DFT results

Ba2Au3Zn4Bi (space group P-4m2) | r2SCAN | magnitude of the Bi quadrupole coupling constant 578 MHz | maximum bismuth nuclear quadrupole resonance (NQR) frequency 96.4 MHz
CaSc₄S₆ (space group Cmcm, #63) | r2SCAN | average QTAIM atomic volume of Ca 13.2 Å³ | average QTAIM atomic volume of Sc 10.5 Å³ | average QTAIM atomic volume of S 26.9 Å³